Calculated properties

intermetallic Ti₅Cr in Cmmm was studied in r2SCAN (remark: With all its spins parallel, the crystal lies 48 meV per spin above this order in r2SCAN, which is far less than in the model. So its spins don't follow the model, and none of these values can be relied on), where its mean spins within spheres (Cr) equals 3.18 μB.